| formula | space group | system | method | remark | result |
|---|---|---|---|---|---|
| Ca-Mg-Ga compound Ca₆MgGa₅ | Cmmm | - | r2SCAN meta-GGA | - | reflectivity (450 nm) 58 %; reflectivity (550 nm) 53 %; reflectivity (633 nm) 60 %; reflectivity (650 nm) 60 % |
| SrLu₂S₄ (strontium lutetium sulfide) | Fd3̄m | - | r²SCAN+D4 | - | direction-averaged optical dielectric constant 4.641; polarization-averaged long-wavelength refractive index 2.154; birefringence (n_e − n_o) 0.000 |
| Pb3VBr8 | R-3m | - | r²SCAN+U+rVV10 | - | magnitude of the spin contribution to the vanadium magnetic moment in the presence of SOC 2.62 μB |
| Pd-Sn compound Pd₇Sn₃ | C2/m | - | PET-OMat-S (machine-learned potential) | - | cell volume per atom 17.0 Å³/atom |
| GeSi₃O₈ | P3₂21 | point defect Cl_{O}, site 6c at 0.06 0.85 0.56 | r²SCAN with HSE06 band edges | - | charge-state transition level (+1/0) referenced to the VBM 4.28 eV; charge-state transition level (+1/0) under the CBM 2.69 eV; charge-state transition level (0/−1) referenced to the VBM 4.66 eV; charge-state transition level (0/−1) under the CBM 2.31 eV |
| β-HgCrO₄ | - | conduction electrons | HSE06 with spin–orbit coupling | - | S (600 K, doping 1e+18 cm⁻³) -681 μV/K; S (600 K, doping 1e+19 cm⁻³) -483 μV/K; S (600 K, doping 1e+20 cm⁻³) -288 μV/K; S (600 K, doping 1e+21 cm⁻³) -119 μV/K |
| AgCo2GaF8 | C2/m | - | r²SCAN+U | - | convex hull distance ΔE_hull 75 meV per atom; ρ 4.92 g/cm^3 |
| BeInAsTe | R3m | temperature: 300 | r²SCAN+rVV10 | - | highest principal lattice thermal conductivity (LTC) at 300 K from an r2SCAN phonon BTE calculation 22.06 W m-1 K-1; average lattice thermal conductivity κ_L at 300 K without isotope scattering (Boltzmann transport equation, r2SCAN) 20.91 W m-1 K-1; 4ph scattering rate Γ_4ph normalised by the total rate for heat-carrying modes at 300 K (BTE with r2SCAN force constants) 11.1 %; phonon mean free path at which the normalized cumulative κ_L reaches 0.5 (BTE with r2SCAN, T = 300 K) 155.7 nm; aa component of the lattice thermal conductivity tensor at 300 K (BTE with r2SCAN force constants) 22.06 W m-1 K-1; lattice thermal conductivity along the b axis at 300 K (BTE, r2SCAN) 22.06 W m-1 K-1 |
| cubic CaVO₃ | - | - | DFT (PBEsol) | - | DOS within ~0.2 eV of E_F 0.302 states/eV per atom |
| Ir2Si | Pnma | Au substituting for Si, 1 in 8 | DFT-LDA | - | DOS within ~0.4 eV of E_F 0.576 states/eV per atom |
| HfWSi (hafnium tungsten silicide) | Pnma | point defect Ru_{Hf}, 1 in 8 | r2SCAN meta-GGA | - | a 6.900 Å; b-axis lattice constant 3.459 Å; unit cell dimension c 8.142 Å; ⟨d⟩ from the doped site to its 9 NNs 2.852 Å; per-atom volume change ΔV/V_0 -1.503 % |
| LaRhC2 | P41 | electrons | HSE06 with spin–orbit coupling | - | S (900 K, doping 1e+18 cm⁻³) 41 μV/K; S (900 K, doping 1e+19 cm⁻³) 29 μV/K; S (900 K, doping 1e+20 cm⁻³) -84 μV/K; S (900 K, doping 1e+21 cm⁻³) -143 μV/K |
| Cu-Au-In compound CuAuIn₄ | P4/mmm | - | r2SCAN meta-GGA | doubtful: differences from other cells or methods may come from unequal k-meshes, smearings or other settings | mean coefficient of linear thermal expansion at T = 300 K 18.88 10⁻⁶/K; heat-capacity-weighted average of the mode Grüneisen parameters at 300 K 2.192 |
| Ta5Nb2Ni6 | R-3m | (10-11) surface, 4.2 Å film | r2SCAN meta-GGA | - | mean nearest-neighbor separation 2.477 Å; distance between the top and bottom atomic planes of the slab 3.349 Å; closest atom–atom distance 2.361 Å |
| Zr₂Ta₂C₃ (zirconium tantalum carbide) | R3̄m | spin-orbit: if heavy | the Boltzmann equation for a metal (r²SCAN, scaled by Ziman's formula, with PBEsol's spin-orbit correction) | - | ρ_ph(77 K) from Ziman's formula (r2SCAN, with any SOC correction) 1.86 μΩ cm |
| RbPdAsS4 | I4/mcm | - | r²SCAN+rVV10 | - | convex hull distance ΔE_hull 29 meV per atom; crystal binding energy relative to isolated atoms 3.52 eV atom⁻¹; ρ 3.23 g/cm^3 |
| TiVO₄ (titanium vanadium oxide) | C2/m | - | HSE06 hybrid DFT | - | theoretical band gap E_g 2.70 eV |
| Mo₃B₂ (molybdenum boride) | P4/mbm | (3 0 1) face | r2SCAN meta-GGA | - | γ_surf 3.10 J/m² |
| Tl₃Ce₃TiS₈ (thallium cerium titanium sulfide) | R3̄m | - | r²SCAN+rVV10 | - | magnetization M 0.07 μB per atom |
| Pt₇Al₃O₆ (platinum aluminum oxide) | P3̄m1 | (011̄1) face | r2SCAN meta-GGA | - | γ_surf 1.65 J/m² |
| CuNiFe₄O₈ (copper nickel iron oxide) | C2/m | - | r²SCAN+U and HSE06 | - | static k value 14.1 |
| CuInSn | P21/m | - | r2SCAN meta-GGA | - | cell volume per atom 21.6 Å³/atom |
| Mn₃In₂Sb₃O₁₄ | C2/m | - | r²SCAN+U | - | shear modulus G 86.7 GPa; E 223 GPa; negative ratio of transverse to axial strain 0.29; ρ 6.31 g/cm^3; modulus of hydrostatic compression 174 GPa; A^U 0.22 |
| AcPaHfS6 | P-31c | - | r²SCAN+rVV10 | - | theoretical lowest direct bandgap 2.20 eV; theoretical electronic band gap E_g with SOC included 2.00 eV |
| Zr-Nb-Pd-Ga compound Zr₃NbPd₄Ga₄ | Cm | - | PET-OMat-S (machine-learned potential) | - | cell volume per atom 17.0 Å³/atom |
| Ca-Pt-Cd compound Ca₂Pt₂Cd | Immm | - | DFT (PBEsol) | - | minimum optical phonon frequency ω_min at the Γ point (imaginary modes negative) 72.18 cm^-1; electron-phonon coupling strength λ 0.237; electron MFP at 300 K 14.60 nm |
| cubic perovskite TlMnCl3 | Pm-3m | - | revPBE | - | bulk modulus B 28 GPa |
| MoSi2-type OsAl₂(110)/cubic GaAs(110), coincidence cell 3 | - | - | r²SCAN+rVV10 with HSE06 band edges | - | band offset VBM(OsAl₂) − VBM(GaAs) 0.238 eV; band offset CBM(OsAl₂) − CBM(GaAs) -0.0338 eV |
| Li₄OI₂ | I4/mmm | - | HSE06 hybrid DFT | - | theoretical minimum direct energy gap 5.742 eV |
| TaRuFeIn | F-43m | - | HSE12s | - | theoretical band gap E_g 1.37 eV |
| Ga₂Al₃P₂Sb₃ | R3m | - | HSE06 hybrid DFT | - | minimum optical phonon frequency ω_min at the Γ point (imaginary modes negative) 39.09 cm^-1 |
| Ti₂AlGe₃ (titanium aluminum germanide) | Amm2 | - | r2SCAN meta-GGA | - | plasma frequency ω_p 3.08 eV; RMS Fermi velocity 4.40 ×10⁵ m/s; λ × ρ_0 24.8 ×10⁻¹⁶ Ω m²; plasma frequency along the direction where it is lowest 2.41 eV; max. plasma freq. 4.02 eV; product of bulk resistivity and mean free path (ρ_0λ) along the optimal axis 16.3 ×10⁻¹⁶ Ω m² |